compound	space group	functional	result
strontium ruthenium zinc oxide (Sr2RuZnO6)	C2/m	WC	unit cell volume 243.7 Å³; number of formula units Z 2
Ca-Li-Al compound Ca2Li5Al2	P4/mmm	PET-OMAD-S (machine-learned potential)	unit cell volume 203.9 Å³; number of formula units Z 1; volume per atom 22.65 Å³
Sn2Mg3S3Te2	R3m	PET-OMAD-S (machine-learned potential)	unit cell volume (hexagonal axes, Z = 3) 690.8 Å³
Hf-Pt compound Hf3Pt	P63/mmc	PBEsol	unit cell volume (8 atoms) 154.1 Å³
MgCd4SeTe4	I-4m2	r2SCAN	unit cell volume 672.0 Å³; number of formula units Z 2
TaNiAl2	I4/mmm	r2SCAN	unit cell volume (Z = 2) 115.5 Å³; volume per atom 14.43 Å³
indium aluminum antimonide (In2AlSb3)	C2221	vdW-DF-cx	unit cell volume (24 atoms) 803.2 Å³
Sr4NaB3N6	Im-3m	HSE06	unit cell volume 428.3 Å³; number of atoms in the cell 28
InBN2	P3m1	PBE	unit cell volume (16 atoms) 171.8 Å³; volume per atom 10.74 Å³
sodium zinc indium fluoride (Na3Zn4InF12)	Pm	r2SCAN+rVV10	unit cell volume (20 atoms) 241.0 Å³
Y2In	P63/mmc	vdW-DF-cx	unit cell volume (6 atoms) 164.7 Å³
YGa3	P63/mmc	r2SCAN	unit cell volume (Z = 2) 153.4 Å³